We ran r2SCAN on ThCu2Si2 [I4/mmm] and found that its superconducting critical temperature Tc at μ* = 0.10 is 0.00 K and its superconducting critical temperature Tc at μ* = 0.16 is 0.00 K.

When Mg2RhAu [P4/mmm] is calculated with PBEsol+SOC, the superconducting critical temperature Tc at μ* = 0.10 is 0.00 K and the superconducting critical temperature Tc at μ* = 0.16 is 0.00 K.